Calculations on GdPdAs (#186) with DFT-r2SCAN (remark: the magnetic order is undecided) yield a total magnetic moment of 7.01 μB/formula unit.

With DFT-HSE06, we obtain for B3 MgSe a total magnetic moment of 0.00 μB per formula unit.

With DFT-PBEsol, we obtain for Th2PoO6 (Imm2) a total magnetic moment of 0.00 μB per formula unit.

Calculations on FeI3 (R-3) with DFT-HSE06 (remark: other calculations of this phase find no net moment) yield a net moment of 5.0 μB per formula unit.

Calculations on BaLa2Cr2TiO9 (#164) with r2SCAN+U yield a total spin moment of 0.00 μB per formula unit.

With DFT-PBEsol, we obtain for Mg7MnO8 (#123) (remark: another spin order may be lower) a net magnetic moment of 4.94 μB per formula unit.

With DFT-PBEsol, we obtain for IrCo4Ni2 (#160) (remark: another spin order may be lower) a magnetic moment of 7.90 μB per formula unit.

With DFT-HSE06, we obtain for PbSc2Te4 (#62) a magnetic moment of 0.00 μB/formula unit.

Calculations on BaWNF5 (#8) with DFT-HSE06 yield a total magnetic moment of 0.00 μB per formula unit.

With DFT-r2SCAN, we obtain for KBe4As3 (#123) a net magnetic moment per formula unit of 0.00 μB.

With DFT-r2SCAN, we obtain for TaAgAl (#129) a total spin moment of 0.00 μB per formula unit.

With DFT-r2SCAN, we obtain for TlCuSn4Te5 (#82) a net magnetic moment per formula unit of 0.00 μB.